DFT results

C36H22Br3N10 [P-1] by LDA → largest spin moment on one atom 0.037 μB
orthorhombic FeAl₂ [Cmcm, orthorhombic] by r²SCAN → plasma frequency 4.46 eV, rms Fermi velocity 6.68 ×10⁵ m/s, resistivity times mean free path 18.2 ×10⁻¹⁶ Ω m², lowest plasma frequency 3.65 eV, highest plasma frequency 4.93 eV, resistivity times mean free path along best axis 13.8 ×10⁻¹⁶ Ω m²
monoclinic C₉H₁₀O₄ [P2₁, monoclinic] by r²SCAN+rVV10 → electron mass (along b) 3.4 m_e, electron mass (at 10° from the normal to the bc plane) 15 m_e, electron mass (at 10° from c) 21 m_e
tetragonal ScHf₄C₄N [I4/mmm, tetragonal] by r²SCAN → energy of formation -1.28 eV per atom
orthorhombic TaVGe₂Si₂ [Amm2, orthorhombic] by mBEEF → volume 14.2 Å³ per atom
cubic LaAuSn (110) surface [F-43m, cubic], film thickness 12.2 Å by TASK → work function 2.95 eV
monoclinic Y₂Zr₃Sn₄ [P2₁/c, monoclinic] by r²SCAN → energy of formation -0.77 eV per atom
δ′-SrSiO₃, Mn replacing Sr, atomic position 4e: 0.26, 0.59, 0.34 by r²SCAN with HSE06 band edges (remark: further charges may be stable) → emission width at 300 K (electron capture at charge +1) 0.86 eV
Ge2VO6 [C2/c] by r²SCAN+U → electron mass (along b) 7.0 m_e, electron mass (at 4° from a) 7.8 m_e, electron mass (at 4° from the normal to the ab plane) 20 m_e
monoclinic Cu₂CdGeTe₃Se [Cm, monoclinic] by r²SCAN+rVV10 → states at Fermi level with spin-orbit coupling 0.006 per eV per atom
monoclinic Y₂(CN₂)₃ [C2/m, monoclinic] by r²SCAN → vibrational free energy (50 K) 110 meV/atom, vibrational free energy (100 K) 108 meV/atom, vibrational free energy (200 K) 101 meV/atom, vibrational free energy (298 K) 87 meV/atom, vibrational free energy (600 K) 14 meV/atom, vibrational free energy (1000 K) -132 meV/atom
monoclinic In₂Ga [C2/m, monoclinic] by optB86b-vdW → density of states within about 0.2 eV of the Fermi level 0.418 states/eV per atom
orthorhombic TaZr₂TiN₄ [Pmm2, orthorhombic] by PET-OMat-S (machine-learned potential) → volume 11.2 Å³ per atom
tetragonal YOBr [P4/nmm, tetragonal] by r²SCAN → volume 21.1 Å³ per atom
orthorhombic Ca₂SnO₄ [Pbam, orthorhombic], vacancy on the O sublattice, 4g (0.23, 0.05, 0) by r²SCAN with HSE06 band edges (remark: further charges may be stable) → transition level above valence band (+2/+1) 2.79 eV, transition level below conduction band (+2/+1) 1.71 eV, transition level above valence band (+1/0) 3.05 eV, transition level below conduction band (+1/0) 1.45 eV
tetragonal Sr₂AlTaO₆ [P4/mmm, tetragonal] by r²SCAN shifted to the HSE06 gap → refractive index at long wavelengths 1.99, electronic permittivity 3.95, refractive index at 589 nm 2.03, birefringence at long wavelengths 0.063, birefringence at 589 nm 0.071, onset of direct absorption at 1 per μm 4.78 eV
orthorhombic Ba₂Nd₂Fe₄O₁₁ [Cmmm, orthorhombic] by r²SCAN+U → elastic constant (C11) 265 GPa, elastic constant (C12) 97.8 GPa, elastic constant (C13) 133 GPa, elastic constant (C22) 256 GPa, elastic constant (C23) 97.2 GPa, elastic constant (C33) 257 GPa
monoclinic K₃PmCl₆ [P2₁/c, monoclinic] by r²SCAN+rVV10 (remark: 4f levels left out) → energy above hull 41 meV/atom, density 2.56 g/cm³
tetragonal Fe₂CoB₂ [P4/mbm, tetragonal] by r²SCAN → largest atomic moment 2.36 μB, magnetisation 1.68 T, size of the spin polarisation at Fermi level 45 %, lead of parallel spins over the best other order 116 meV per magnetic atom
orthorhombic Y₂RhCuGa₄ [Amm2, orthorhombic] by r²SCAN → states at the Fermi level per eV per atom of its element (Y 4d) 0.61, states at the Fermi level per eV per atom of its element (Rh 4d) 0.36, states at the Fermi level per eV per atom of its element (Cu 3d) 0.080, states at the Fermi level per eV per atom of its element (Ga 4s) 0.027, states at the Fermi level per eV per atom of its element (Ga 4p) 0.26
orthorhombic Ti₆Mn₃TlIn₂ [Cmmm, orthorhombic] by LDA → density of states within about 0.4 eV of the Fermi level 0.617 states/eV per atom
Ba2Ag3US6 [C2/m] by r²SCAN+rVV10 shifted to the HSE06 gap → refractive index at 589 nm (at 4° from b) 3.01, refractive index at 589 nm (at 14° from a) 3.24, refractive index at 589 nm (at 37° from c) 3.54
WZ InP, P interstitial by r²SCAN+rVV10 with HSE06 band edges (remark: further charges may be stable) → unpaired electrons (charge +3) 0.00, unpaired electrons (charge +1) 0.00, unpaired electrons (charge 0) 1, unpaired electrons (charge -1) 0.00
V₄AlC₃ MAX phase by r²SCAN → mean phonon frequency (V) 293 cm-1, mean phonon frequency (Al) 267 cm-1, mean phonon frequency (C) 641 cm-1
monoclinic KFeSe₂ [C2/c, monoclinic] by r²SCAN+rVV10 → highest phonon frequency 312 cm-1, mean phonon frequency 142 cm-1, Debye temperature of the mean phonon frequency 273 K, widest phonon gap 16 cm-1, zero point energy 26.5 meV/atom, isochoric specific heat at 298 K 0.375 J/(g K)
triclinic KSbSe₂ [P-1, triclinic] by B3LYP → theoretical band gap 2.30 eV
ZrPtGe [Pnma], dilute Ir solute by r²SCAN (remark: it replaces Pt; with a chemical potential of -1.44 eV for the replaced atom) → heat of solution from its element -1.10 eV
trigonal Ca₂MgH₆ [P-3m1, trigonal] by HSE06+D3 → theoretical least direct gap 3.40 eV, density 1.82 g/cm³
trigonal CdIr₂Sn₂ [P-3m1, trigonal] by HSE → lowest optical phonon at the zone centre (negative if imaginary) 78.41 cm⁻¹
Ca2Mg5Ag4 [Fmmm] by r²SCAN → states at the Fermi level 0.47 per eV per atom
tetragonal Ba₂ZrTiN₄ [P4mm, tetragonal] by PET-MAD-S 1.6 (machine-learned potential) → bulk modulus 104 GPa
BaHf(AsO4)2 [P-3] by r²SCAN → bulk over shear modulus 1.23, longitudinal sound speed 3.74 km/s, transverse sound speed 2.34 km/s, mean sound speed 2.58 km/s, Debye temperature 308 K, minimum lattice thermal conductivity 0.75 W/(m K)